{"formula": "Ba3Ge4Ta6O26", "sg": "P-62m", "xc": "r2SCAN meta-GGA", "E_f [eV atom⁻¹]": -2.82}